Computed values

## Pb2(BO3)Br in P321, at 300 K
r²SCAN results
ω at 50% κ_ph accumulation: 36 cm-1

## FeMgP4O12 in C2/c, at 300 K
r2SCAN+U results
ω at 50% κ_ph accumulation: 66 cm-1

## scheelite-type YbPO4, at 300 K
r²SCAN results
ω at 50% κ_ph accumulation: 67 cm-1
ω at 90% κ_ph accumulation: 286 cm-1

## melilite-type Be2La2GeO7, at 600 K
r²SCAN results
ω at 50% κ_ph accumulation: 56 cm-1
ω at 90% κ_ph accumulation: 167 cm-1

## MnOF in P4_12_12, at 300 K
r2SCAN+U results
ω at 50% κ_ph accumulation: 100 cm-1
ω at 90% κ_ph accumulation: 227 cm-1

## double perovskite WMnCa2O6, at 600 K
r2SCAN+U results
ω at 50% κ_ph accumulation: 67 cm-1
ω at 90% κ_ph accumulation: 233 cm-1

## CrGaTeO6 in P4_2nm, at 300 K
r2SCAN+U results
ω at 50% κ_ph accumulation: 92 cm-1
ω at 90% κ_ph accumulation: 187 cm-1

## SnGd2I2 in P-3m1, at 600 K
r2SCAN+rVV10 results
ω at 50% κ_ph accumulation: 37 cm-1
ω at 90% κ_ph accumulation: 91 cm-1